When PtSO4 [P4_2/m] is calculated with r2SCAN meta-GGA, the single-axis rms displacement u_rms (Pt, 0 K) is 0.031 Å, the single-axis rms displacement u_rms (S, 0 K) is 0.040 Å and the single-axis rms displacement u_rms (O, 0 K) is 0.056 Å.
We ran r2SCAN+rVV10 on a (010)-oriented surface of ordered In1.75Ga0.25Se5 [Cm] and found that its surface formation energy is 0.54 J/m².
We ran CCSD(T) embedded in RPA+ on hydrogen interstitial migration in monoclinic ZrO2 (q=-1) (remark: this method missed its lab check) and found that its migration energy within the (1 0 0) plane is 1.55 eV.
We ran r2SCAN+rVV10 on Th6CCl15 [Im-3m] and found that its average Th Bader charge is 2.16 e, its average C Bader charge is -2.37 e and its average Cl Bader charge is -0.71 e.
When YZn2Ga2 [I4/mmm] is calculated with PET-OMat-S (machine-learned potential), the c44 is 37.73 GPa, the ν_VRH is 0.308, the polycrystalline longitudinal elastic wave velocity vl is 4.266 km/s, the transverse elastic wave velocity in the polycrystal is 2.246 km/s and the Debye temperature from elastic constants is 282.4 K.
We ran r2SCAN meta-GGA on Nb8O3(PO4)(P2O7)7 [P1] and found that its avg. Bader vol. (Nb) is 9.7 Å³, its avg. Bader vol. (P) is 2.8 Å³ and its avg. Bader vol. (O) is 16.6 Å³.
When Pnma NiSi(001) on C2/c Y2MoO6(110) is calculated with r2SCAN+rVV10 with HSE06 band edges (remark: this method failed a lab check: a barrier's change between two metals on one substrate), the Schottky barrier to the conduction band is 0.314 eV and the Schottky barrier to the valence band is 3.02 eV.
When LaFeSi [P4/nmm] is calculated with HSE06 hybrid DFT, the calculated energy band gap is 0.00 eV.
We ran r2SCAN meta-GGA on La3Au2Sn4 [C2/m] and found that its avg. Bader vol. (La) is 24.4 Å³, its avg. Bader vol. (Au) is 29.6 Å³ and its avg. Bader vol. (Sn) is 30.3 Å³.
When Pr2Cd3Sb4 [P2_1/m] is calculated with r2SCAN+rVV10, the V/N is 30.6 Å³/atom.
When a selenium atom occupying an arsenic lattice site in leiteite (ZnAs2O4) (crystallographic site 4e, x/a = 0.49, y/b = 0.72, z/c = 0.91) is calculated with r2SCAN+rVV10 with HSE06 band edges (remark: further charges may be stable), the (+1/-1) CTL above the VBM is 2.80 eV and the (+1/-1) CTL below the CBM is 2.05 eV.
When AgHg2InS4 [Cm] is calculated with DFT-LDA, the V/N is 24.0 Å³/atom.
When ordered Rb0.75K0.25Br [Cmmm] is calculated with r2SCAN + SOC, the VB spin splitting is 0.00 meV, the spin-splitting coefficient αVB is 0.00 eV Å, the SOC-induced conduction-band spin splitting is 0.00 meV and the spin-splitting coefficient α for conduction electrons is 0.00 eV Å.
When a (110)-oriented surface of K2NaIrH6 [Fm-3m] (8.5 Å slab) is calculated with DFT (PBEsol), the conduction band minimum below the vacuum level is 2.36 eV.
When ScMnGa2 [Cmcm] is calculated with r2SCAN meta-GGA, the shear modulus of elasticity is 60.7 GPa, the modulus of elasticity is 149 GPa, the Poisson's ratio ν is 0.22, the density is 5.88 g cm⁻³, the bulk modulus −V(∂P/∂V) is 89.5 GPa and the universal anisotropic index is 0.43.
When Au2GaSn8 [C2/m] is calculated with r2SCAN meta-GGA, the ε2^inter(3 eV) is 10 and the ε2^inter(5 eV) is 3.6.
When Rb2TlUCl8 [P2/m] is calculated with r2SCAN+U, the spontaneous magnetization is 0.025 T.
When LaPaGe2O8 [I-4m2] is calculated with r2SCAN meta-GGA, the enthalpy of formation is -2.85 eV/atom.
We ran r2SCAN meta-GGA on Ni2PdCu5 [C2/m] and found that its density of states at the Fermi level is 0.58 per eV per atom.
We ran r2SCAN meta-GGA on Zr2PtGa8 [P4/mmm] and found that its Fermi-level DOS projected onto Zr 4d orbitals (per eV per Zr atom) is 0.53, its Fermi-level DOS projected onto Pt 5d orbitals (per eV per Pt atom) is 0.13, its Fermi-level DOS projected onto Ga 4s orbitals (per eV per Ga atom) is 0.067 and its Fermi-level DOS projected onto Ga 4p orbitals (per eV per Ga atom) is 0.18.
When Bi3Te2S [P-3m1] is calculated with r2SCAN+rVV10, the density of states at the Fermi level is 0.025 per eV per atom.
We ran r2SCAN shifted to the HSE06 gap on Fr3NdSb2O6 [P-3m1] and found that its long-wavelength refractive index is 1.91, its electronic dielectric constant is 3.66, its n(589 nm) is 1.97, its birefringence Δn at long wavelengths is 0.069, its Δn at 589 nm is 0.082 and its Abbe number is 22.
When V2MoRh [P4/mmm] is calculated with r2SCAN meta-GGA, the CIELAB lightness L* is 84, the a* coordinate in CIELAB color space is 2, the color parameter b* is 4 and the C*ab is 4.
When Cu4MnTe4 [I-42m] is calculated with r2SCAN meta-GGA, the calculated energy band gap is 0.00 eV.